r2SCAN gives HfZr5Zn6 in Cmmm an E_hull of 6 meV atom⁻¹, an atomisation energy per atom of 3.94 eV/atom, a N(E_F) of 0.16 per eV per atom, an unrenormalised electronic heat capacity coefficient of 4.7 mJ/(mol K²), a theoretical density of 7.80 g/cm³ and a ΔE_f with SOC of -0.309 eV/atom. r2SCAN predicts that monoclinic CaMg₅Pd₆ in P2/m, #10 has an E_hull of 35 meV atom⁻¹, an atomisation energy per atom of 3.61 eV/atom, a N(E_F) of 0.33 per eV per atom, an unrenormalised electronic heat capacity coefficient of 9.5 mJ/(mol K²) and a theoretical density of 6.66 g/cm³. PBEsol+DMFT predicts that tetragonal V₂Al₅Fe in P4̄m2, #115 (remark: not the ground state) has an electronic specific heat coefficient of 27.008 mJ/(mol K²). r2SCAN predicts that monoclinic AgGeF₅ in C2/c, #15 has a molar heat capacity at constant volume at 50 K of 41.3 J/(mol K), a molar heat capacity at constant volume at 100 K of 77.0 J/(mol K), a molar heat capacity at constant volume at 200 K of 121.1 J/(mol K), a molar heat capacity at constant volume at 298 K of 143.5 J/(mol K), a molar heat capacity at constant volume at 600 K of 165.2 J/(mol K) and a molar heat capacity at constant volume at 1000 K of 170.8 J/(mol K).